Computed values

YAgO2 (yttrium silver oxide) in P63/mmc / a calculation of effective masses (r2SCAN on HSE06's structure, without spin-orbit coupling) / splitting between the spin-up and spin-down valence band maxima: 0.00 eV
Ta3Bi4Sr8SbO24 in P-1 / a calculation of effective masses (r2SCAN on HSE06's structure, without spin-orbit coupling) / splitting between the spin-up and spin-down valence band maxima: 0.00 eV
Mg2ZnAs2 (magnesium zinc arsenide) in P3m1 / a calculation of effective masses (r2SCAN on HSE06's structure, without spin-orbit coupling) / splitting between the spin-up and spin-down valence band maxima: 0.00 eV / r2SCAN mean effective mass m* of the heavier carrier type: 0.38 m_0
rock-salt ScN in Fm-3m / a calculation of effective masses (r2SCAN on HSE06's structure, without spin-orbit coupling) / splitting between the spin-up and spin-down valence band maxima: 0.00 eV / r2SCAN mean effective mass m* of the heavier carrier type: 0.42 m_0